Task: estimate the r2SCAN result for Ba3Th2UN6 [C2/m].
Answer: U 6d orbital occupancy per atom 1.9, occupied U 6d band centre relative to E_F -3.30 eV, U 5f orbital occupancy per atom 2.6, occupied U 5f band centre relative to E_F -1.65 eV, N 2p orbital occupancy per atom 4.1 and occupied N 2p band centre relative to E_F -2.71 eV

Q: What does r2SCAN+U give for Ba4LaPu3O12 [C2/m]?
A: The Ba 5p orbital occupancy per atom is 5.9, the occupied Ba 5p band center relative to the valence band maximum is -12.13 eV, the La 5d orbital occupancy per atom is 1.3, the occupied La 5d band center relative to the valence band maximum is -3.21 eV, the La 4f orbital occupancy per atom is 0.3 and the occupied La 4f band center relative to the valence band maximum is -2.23 eV.

Task: estimate the r2SCAN result for Ru3Al2Ge [Cmmm].
Answer: Ge 4p orbital occupancy per atom 2.6 and occupied Ge 4p band centre relative to E_F -4.50 eV

Task: estimate the r2SCAN result for Y6Si2SeS3 [C2/m].
Answer: Y 4d orbital occupancy per atom 2.0, Si 3p orbital occupancy per atom 3.2, occupied Si 3p band centre relative to E_F -1.86 eV, Se 4p orbital occupancy per atom 4.6, occupied Se 4p band centre relative to E_F -4.76 eV and S 3p orbital occupancy per atom 4.7

Task: estimate the r2SCAN result for CsPaUO6 [Imma].
Answer: U 6d orbital occupancy per atom 1.7, occupied U 6d band center relative to the valence band maximum -2.99 eV, U 5f orbital occupancy per atom 2.4, occupied U 5f band center relative to the valence band maximum -1.73 eV, O 2p orbital occupancy per atom 4.6 and occupied O 2p band center relative to the valence band maximum -1.82 eV

Q: What does r2SCAN give for Ti2Ta4Si3C3 [C2/c]?
A: The Ti 3d orbital occupancy per atom is 2.9, the occupied Ti 3d band centre relative to E_F is -2.96 eV, the Ta 5d orbital occupancy per atom is 4.0, the occupied Ta 5d band centre relative to E_F is -3.79 eV, the Si 3p orbital occupancy per atom is 2.8 and the occupied Si 3p band centre relative to E_F is -3.74 eV.

Q: What does r2SCAN give for Rh3Zn2Al [Cmmm]?
A: The Rh 4d orbital occupancy per atom is 8.6, the occupied Rh 4d band centre relative to E_F is -2.26 eV, the Zn 3d orbital occupancy per atom is 10, the occupied Zn 3d band centre relative to E_F is -6.84 eV, the Al 3p orbital occupancy per atom is 2.2 and the occupied Al 3p band centre relative to E_F is -3.88 eV.

Q: What does r2SCAN give for WRhPt2 [Pmmn]?
A: The W 5d orbital occupancy per atom is 4.8, the occupied W 5d band centre relative to E_F is -3.65 eV, the Rh 4d orbital occupancy per atom is 8.3, the occupied Rh 4d band centre relative to E_F is -3.07 eV, the Pt 5d orbital occupancy per atom is 8.8 and the occupied Pt 5d band centre relative to E_F is -4.27 eV.

Task: estimate the r2SCAN+U result for LaMnF5 [C2/c].
Answer: F 2p orbital occupancy per atom 5.6 and occupied F 2p band center relative to the valence band maximum -4.23 eV

Q: What does r2SCAN+U give for Li2InVF6 [P1]?
A: The In 5s orbital occupancy per atom is 1.8, the occupied In 5s band center relative to the valence band maximum is -1.77 eV, the In 5p orbital occupancy per atom is 0.4, the occupied In 5p band center relative to the valence band maximum is -4.95 eV, the V 3d orbital occupancy per atom is 2.9 and the occupied V 3d band center relative to the valence band maximum is -2.42 eV.

Q: What does r2SCAN give for NiPd2Cu [P4/mmm]?
A: The Ni 3d orbital occupancy per atom is 8.7, the occupied Ni 3d band centre relative to E_F is -2.07 eV, the Pd 4d orbital occupancy per atom is 9.4, the occupied Pd 4d band centre relative to E_F is -2.99 eV, the Cu 3d orbital occupancy per atom is 9.8 and the occupied Cu 3d band centre relative to E_F is -2.27 eV.

Task: estimate the r2SCAN result for Rb4Sr3UO8 [R-3m].
Answer: O 2p orbital occupancy per atom 5.1 and occupied O 2p band center relative to the valence band maximum -2.16 eV